Calculated properties

According to vdW-DF-cx, Cs2TeCl4Br2 (space group I4/mmm) has a volume of the conventional unit cell (18 atoms) of 600.2 Å³ and a volume per atom of 33.35 Å³.

According to DFT (PBEsol), Zr<sub>4</sub>TiC<sub>5</sub> (space group R-3m) has a volume of the conventional unit cell (hexagonal axes) of 365.1 Å³ and a number of formula units Z of 3.

At the PBE+D3 level, In<sub>2</sub>Ga<sub>4</sub>As<sub>5</sub>N (space group Cm) shows a volume of the conventional unit cell of 549.4 Å³ and a number of atoms in the cell of 24.

At the PET-MAD-S 1.6 (machine-learned potential) level, RbNaPb<sub>2</sub>Sb<sub>2</sub> (space group Cm) shows a volume of the conventional unit cell of 439.0 Å³, a number of formula units Z of 2 and a volume per atom of 36.58 Å³.

At the r2SCAN meta-GGA level, Mn<sub>4</sub>C<sub>3</sub>N (space group P-43m) shows a volume of the conventional unit cell of 84.32 Å³ and a number of formula units Z of 1.

At the DFT (PBE) level, MgZn<sub>7</sub>O<sub>8</sub> (space group Pm) shows a volume of the conventional unit cell of 198.0 Å³, a number of formula units Z of 1 and a volume per atom of 12.38 Å³.

At the DFT (PBEsol) level, A15 Mo<sub>3</sub>Ir shows a volume of the conventional unit cell (8 atoms) of 120.6 Å³.

At the DFT (PBEsol) level, LaSiO (space group R-3m) shows a volume of the conventional unit cell (hexagonal axes) of 353.6 Å³, a number of atoms in the cell of 18 and a volume per atom of 19.64 Å³.

At the r2SCAN meta-GGA level, defect chalcopyrite CdGa<sub>2</sub>S<sub>4</sub> (space group I-4) shows a volume of the conventional unit cell of 319.8 Å³ and a number of atoms in the cell of 14.

According to r2SCAN meta-GGA, LiGd<sub>2</sub>SiB<sub>3</sub>O<sub>10</sub> (space group P2<sub>1</sub>) has a volume of the conventional unit cell of 327.1 Å³ and a number of formula units Z of 2.

At the r2SCAN meta-GGA level, ScMnGe<sub>2</sub> (space group Pbam) shows a volume of the conventional unit cell (Z = 12) of 801.1 Å³.

According to PET-MAD-S 1.6 (machine-learned potential), Ga3PAsSb (space group Cm) has a volume of the conventional unit cell of 284.7 Å³ and a number of formula units Z of 2.

According to MACE-MPA-0 (machine-learned potential), Nb<sub>3</sub>Si (space group I-4) has a volume of the conventional unit cell (32 atoms) of 546.7 Å³.

At the r2SCAN meta-GGA level, ThU<sub>3</sub>B<sub>8</sub> (space group P6/mmm) shows a volume of the conventional unit cell of 140.5 Å³ and a number of formula units Z of 1.

At the r2SCAN meta-GGA level, Cd3BN3 (space group P4/mmm) shows a volume of the conventional unit cell of 94.86 Å³ and a number of formula units Z of 1.

At the DFT-LDA level, Nb<sub>6</sub>FePd (space group Pm-3) shows a volume of the conventional unit cell (Z = 1) of 128.4 Å³ and a volume per atom of 16.04 Å³.